Simulation summary

| Compound | Symmetry | Functional | Result |
|---|---|---|---|
| monoclinic PdCoY₄ | C2/c, #15 | r2SCAN | distance to the convex hull 57 meV/atom; cohesive energy (E_coh) 4.52 eV/atom; total DOS at the Fermi energy 0.67 per eV per atom; Sommerfeld parameter γ from the bare DOS at E_F 9.42 mJ/(mol K²); theoretical density 5.64 g/cm^3 |
| orthorhombic Pu₂Cs₂Cl₇ | Cmmm, #65 | r2SCAN+U | distance to the convex hull 17 meV/atom; total DOS at the Fermi energy 0.76 per eV per atom; Sommerfeld parameter γ from the bare DOS at E_F 19.6 mJ/(mol K²); theoretical density 4.41 g/cm^3; density of states at the Fermi level with spin-orbit coupling 0.84 per eV per atom |
| tetragonal Rh₆VSb | P4/mmm, #123 | r2SCAN | distance to the convex hull 0.0 meV/atom; cohesive energy (E_coh) 5.34 eV/atom; total DOS at the Fermi energy 0.55 per eV per atom; Sommerfeld parameter γ from the bare DOS at E_F 10.40 mJ/(mol K²); theoretical density 11.49 g/cm^3; E_form (SOC) -0.352 eV/atom |
| monoclinic SnPdNi | P2₁/m, #11 | r2SCAN | distance to the convex hull 51 meV/atom; cohesive energy (E_coh) 4.31 eV/atom; total DOS at the Fermi energy 0.42 per eV per atom; Sommerfeld parameter γ from the bare DOS at E_F 2.94 mJ/(mol K²); theoretical density 10.06 g/cm^3; E_form (SOC) -0.299 eV/atom |
| PdPtCu6 | P4/mmm | r2SCAN | distance to the convex hull 3 meV/atom; cohesive energy (E_coh) 4.27 eV/atom; total DOS at the Fermi energy 0.38 per eV per atom; Sommerfeld parameter γ from the bare DOS at E_F 7.20 mJ/(mol K²); theoretical density 11.39 g/cm^3; E_form (SOC) -0.121 eV/atom |
| Ge5Se4S | C2/m | r2SCAN | distance to the convex hull 120 meV/atom; cohesive energy (E_coh) 3.38 eV/atom; total DOS at the Fermi energy 0.001 per eV per atom; Sommerfeld parameter γ from the bare DOS at E_F 0.02 mJ/(mol K²); theoretical density 5.44 g/cm^3 |
| orthorhombic Co₂CaSiC | Cmcm, #63 | r2SCAN | distance to the convex hull 57 meV/atom; cohesive energy (E_coh) 5.05 eV/atom; total DOS at the Fermi energy 0.44 per eV per atom; Sommerfeld parameter γ from the bare DOS at E_F 5.15 mJ/(mol K²); theoretical density 5.09 g/cm^3 |
| orthorhombic PdNa₃H₄ | Pmn2₁, #31 | r2SCAN | distance to the convex hull 63 meV/atom; cohesive energy (E_coh) 2.33 eV/atom; total DOS at the Fermi energy 0.12 per eV per atom; Sommerfeld parameter γ from the bare DOS at E_F 2.32 mJ/(mol K²); theoretical density 2.85 g/cm^3 |
| VPd4Pt3 | Immm | r2SCAN | distance to the convex hull 0.0 meV/atom; cohesive energy (E_coh) 5.04 eV/atom; total DOS at the Fermi energy 1.00 per eV per atom; Sommerfeld parameter γ from the bare DOS at E_F 18.80 mJ/(mol K²); theoretical density 14.88 g/cm^3; E_form (SOC) -0.270 eV/atom |
| rhombohedral Y₈P₃OSe₄ | R3̄m, #166 | r2SCAN | distance to the convex hull 101 meV/atom; cohesive energy (E_coh) 5.60 eV/atom; total DOS at the Fermi energy 0.31 per eV per atom; Sommerfeld parameter γ from the bare DOS at E_F 11.5 mJ/(mol K²); theoretical density 5.28 g/cm^3 |
| TmRhB4 | Pbam | r2SCAN | distance to the convex hull 0.0 meV/atom; total DOS at the Fermi energy 0.22 per eV per atom; Sommerfeld parameter γ from the bare DOS at E_F 3.06 mJ/(mol K²); theoretical density 8.77 g/cm^3 |
| Y8ZnGe3Te4 | R-3m | r2SCAN+rVV10 | distance to the convex hull 63 meV/atom; cohesive energy (E_coh) 4.94 eV/atom; total DOS at the Fermi energy 0.35 per eV per atom; Sommerfeld parameter γ from the bare DOS at E_F 13.3 mJ/(mol K²); theoretical density 5.72 g/cm^3; E_form (SOC) -1.275 eV/atom |
| orthorhombic Al₆Pd₅Ir | Immm, #71 | r2SCAN | distance to the convex hull 47 meV/atom; cohesive energy (E_coh) 5.00 eV/atom; total DOS at the Fermi energy 0.35 per eV per atom; Sommerfeld parameter γ from the bare DOS at E_F 10.1 mJ/(mol K²); theoretical density 8.70 g/cm^3; E_form (SOC) -0.890 eV/atom |
| La4InBiN | Cmcm | r2SCAN+rVV10 | distance to the convex hull 99 meV/atom; cohesive energy (E_coh) 4.88 eV/atom; total DOS at the Fermi energy 0.73 per eV per atom; Sommerfeld parameter γ from the bare DOS at E_F 12.04 mJ/(mol K²); theoretical density 6.97 g/cm^3; E_form (SOC) -1.029 eV/atom |
| cubic RuNiAs | F4̄3m, #216 | r2SCAN | distance to the convex hull 59 meV/atom; cohesive energy (E_coh) 4.79 eV/atom; total DOS at the Fermi energy 0.47 per eV per atom; Sommerfeld parameter γ from the bare DOS at E_F 3.33 mJ/(mol K²); theoretical density 9.11 g/cm^3 |
| rhombohedral VPd₃Te₄ | R3m, #160 | r2SCAN+rVV10 | distance to the convex hull 138 meV/atom; cohesive energy (E_coh) 3.85 eV/atom; total DOS at the Fermi energy 0.43 per eV per atom; Sommerfeld parameter γ from the bare DOS at E_F 8.08 mJ/(mol K²); theoretical density 6.90 g/cm^3; E_form (SOC) -0.300 eV/atom |